Simulation summary

Q: What does r2SCAN, against HSE06's band edges give for an interstitial Ag atom (Ag_i) in Ba2CaO3 [No. 164]?
A: The depth of the deepest CTL from the closest band edge is 0.85 eV.

Task: estimate the r2SCAN, against HSE06's band edges result for an interstitial Al atom (Al_i) in Sn3GeO5 [No. 4].
Answer: depth of the deepest CTL from the closest band edge 1.04 eV